* K4AuBr2Cl (P2/m, #10): PBEsol unit cell volume (Z = 1) 274.7 Å³
* TmPt2Si2 (I4/mmm, #139): r2SCAN cell volume 168.0 Å³, number of formula units Z 2
* barium zinc oxysulfide (BaZnOS) (Cmcm, #63): SevenNet-l3i5 (machine-learned potential) unit cell volume 322.2 Å³, number of formula units Z 4
* Li2CaSiS4 (I-42m, #121): PET-MAD-S 1.6 (machine-learned potential) unit cell volume 308.8 Å³, number of atoms in the cell 16